DFT results

## WC-type niobium nitride (P-6m2), dilute N-site B
r2SCAN results
remark: with a chemical potential of -2.17 eV for the replaced atom
solution enthalpy referenced to the pure solute element: 0.98 eV